DFT results

Compound	Symmetry	Case	Functional	Calculated photodiode band gap [eV]
orthorhombic BiSbSe$_{3}$	-	-	HSE06, with r2SCAN's spin-orbit correction	1.00
monoclinic K2CeAg2S4	No. 12	-	HSE06, with r2SCAN's spin-orbit correction	1.25
CdGa$_{2}$GeAs$_{4}$	Pmn2$_{1}$, No. 31	wavelength: 850, thickness: 800, diameter: 10, bias: 2.8, gap: HSE06, bands: hse06	HSE06, with r2SCAN's spin-orbit correction	0.88
Tl$_{2}$SnO$_{3}$	Pnma, No. 62	-	HSE06, with r2SCAN's spin-orbit correction	1.68
Y2TeO6	P321	wavelength: 193, thickness: 1000, diameter: 30, bias: 2, gap: HSE06, bands: semilocal	HSE06, with r2SCAN's spin-orbit correction	5.20
BaZnO$_{2}$ (barium zincate)	P3$_{1}$21, No. 152	-	HSE06, with r2SCAN's spin-orbit correction	3.93